We ran HSE06 on Cl4CuLu (I41/a) and found that its computed band gap is 4.2 eV. When Bi4La3Li3 (I-43d) is calculated with HSE06, the computed band gap is 0.6 eV. We ran r2SCAN on BeGa2O4 (Fd-3m) and found that its computed band gap is 4.8 eV. We ran HSE06 on Pb3Te2Br2 (R-3m) and found that its computed band gap is 1.7 eV.